When Bi2MgSe4 (bismuth magnesium selenide) (space group I-4m2, no. 119) is calculated with r²SCAN+rVV10, the mass per unit volume is 6.71 g/cc, the formation energy ΔE_cp relative to the most competing phases is 140 meV per atom and the crystal binding energy relative to isolated atoms is 3.13 eV atom⁻¹.